DFT results

ZrSi2C3 [No. 156]
functional: DFT (r2SCAN)
cell volume: 147.4 Å³
number of atoms in the cell: 12

RhCa2O4 [No. 139]
functional: DFT (r2SCAN)
remark: doubtful: two programs disagree under PBEsol
cell volume (Z = 2): 175.7 Å³

Ca2AsN3 [Cmc21]
functional: DFT (PBEsol)
cell volume (Z = 4): 357.5 Å³

pyrite-type PtN2
functional: hybrid DFT (HSE06)
cell volume: 109.4 Å³
number of formula units Z: 4

TiLa2N2Se2 [No. 139]
functional: PET-OMat-S+D3(BJ) (machine-learned potential)
cell volume: 255.5 Å³
number of atoms in the cell: 14
volume per atom: 18.25 Å³

MnK2O2 [No. 72]
functional: PBE+U
cell volume (20 atoms): 367.6 Å³

Ti2MgO4 [No. 115]
functional: DFT (PBE)
cell volume (28 atoms): 309.1 Å³

NiGe [No. 194]
functional: DFT (PBE)
cell volume (Z = 2): 57.59 Å³
volume per atom: 14.40 Å³

Cu2CsCl3 [No. 63]
functional: hybrid DFT (HSE06)
cell volume: 676.8 Å³
number of formula units Z: 4
volume per atom: 28.20 Å³

SrInGe [Pnma]
functional: MACE-MPA-0 (machine-learned potential)
cell volume (Z = 4): 333.8 Å³

theta-TaN [P-6m2]
functional: DFT (PBE)
cell volume: 21.89 Å³
number of formula units Z: 1

Ti2Ba3O7 [No. 42]
functional: DFT (r2SCAN)
cell volume (48 atoms): 689.5 Å³
volume per atom: 14.36 Å³